Computed values

Task: estimate the r2SCAN with HSE06 band edges result for Si on As's site in zircon-type ScAsO4 (space group I41/amd) (in the growth that favours it most) (remark: further charges may be stable).
Answer: E_form (EF at midgap) 0.31 eV

Task: estimate the DFT (r2SCAN) result for tetragonal AlNbRu2 (space group No. 123).
Answer: unscreened plasma frequency 3.87 eV, root-mean-square Fermi velocity 5.56 ×10⁵ m/s, ρλ 21.2 ×10⁻¹⁶ Ω m², minimum plasma energy ħω_p 2.68 eV, ωp,max 4.35 eV and ρλ along the most favorable axis 17.3 ×10⁻¹⁶ Ω m²